DFT results

orthorhombic CeSi5 in Immm, #71 by r2SCAN meta-GGA -> net spin moment 0.00 μB/atom
tetragonal tungsten(VI) oxide in P4/nmm, #129 by HSE06 hybrid DFT -> net spin moment 0.00 μB/atom
orthorhombic Na4LiAlS4 in I222, #23 by HSE06 hybrid DFT -> net spin moment 0.00 μB/atom
orthorhombic NaLiBa2H6 in Pmmn, #59 by r2SCAN meta-GGA -> net spin moment 0.00 μB/atom
cubic ordered Mg0.5Zn0.5Mn in F-43m, #216 by r2SCAN meta-GGA -> net spin moment 0.02 μB/atom
Ca2Pd2CuGe3 in Amm2 by r2SCAN meta-GGA -> net spin moment 0.00 μB/atom
monoclinic Ca5Mn4O10 in C2, #5 by r2SCAN+U (remark: the magnetic order is undecided) -> net spin moment 0.95 μB/atom
orthorhombic ordered Hg0.75Cd0.25Te in Amm2, #38 by r2SCAN+rVV10 -> net spin moment 0.00 μB/atom
tetragonal CsBa2HfS4Cl in I4/mcm, #140 by r2SCAN+rVV10 -> net spin moment 0.00 μB/atom
orthorhombic rubidium lead fluoride in Pnma, #62 by r2SCAN meta-GGA -> net spin moment 0.00 μB/atom
Cu(NO3)2 in C2/c by r2SCAN meta-GGA -> net spin moment 0.00 μB/atom
ZrPtP in P-6m2 by r2SCAN meta-GGA -> net spin moment 0.00 μB/atom
Ruddlesden-Popper Sr3Fe2O6 by r2SCAN+U -> net spin moment 0.00 μB/atom
trigonal Li5Au2Ge2 in P-3m1, #164 by r2SCAN meta-GGA -> net spin moment 0.00 μB/atom
SrCaTe2O6 in P-1 by r2SCAN meta-GGA -> net spin moment 0.00 μB/atom
tetragonal lead oxalate in P4_2/mnm, #136 by r2SCAN+rVV10 -> net spin moment 0.00 μB/atom
rhombohedral Sr2EuBiO6 in R-3, #148 by r2SCAN+rVV10 (remark: the magnetic order is undecided) -> net spin moment 0.60 μB/atom
rhombohedral ScFeRu3Si3 in R-3m, #166 by r2SCAN meta-GGA -> net spin moment 0.00 μB/atom
tetragonal RbAu5P2 in I4/mmm, #139 by r2SCAN meta-GGA -> net spin moment 0.00 μB/atom
monoclinic RbInTe3 in P2_1/c, #14 by r2SCAN+rVV10 -> net spin moment 0.00 μB/atom
tetragonal KZnPS4 in I-4, #82 by r2SCAN+rVV10 -> net spin moment 0.00 μB/atom
Cd2As3I in C2/c by r2SCAN+rVV10 -> net spin moment 0.00 μB/atom
tetragonal LuPdAu in I4mm, #107 by r2SCAN meta-GGA -> net spin moment 0.00 μB/atom
trigonal indium(III) sulfide by optB86b-vdW -> net spin moment 0.00 μB/atom
monoclinic Cs2TlAsI6 in C2/m, #12 by r2SCAN+rVV10 -> net spin moment 0.00 μB/atom
Y2ZnPbBi in R3m by r2SCAN meta-GGA -> net spin moment 0.00 μB/atom
tetragonal BaZnSb2 in I4/mmm, #139 by r2SCAN+rVV10 -> net spin moment 0.00 μB/atom
orthorhombic TiVO4 in Cmmm, #65, (010)-oriented surface, 9.9 Å thick film by DFT (PBEsol) -> net spin moment 0.17 μB/atom
orthorhombic Rb2ZnO2 in Ibam, #72 by r2SCAN meta-GGA -> net spin moment 0.00 μB/atom
Li4BaCd in P-3m1 by r2SCAN meta-GGA -> net spin moment 0.00 μB/atom
hexagonal DyHS in P-6m2, #187 by r2SCAN meta-GGA (remark: 4f moments left out) -> net spin moment 0.00 μB/atom
monoclinic K2CaSc2S5 in P2_1/m, #11 by r2SCAN+rVV10 -> net spin moment 0.00 μB/atom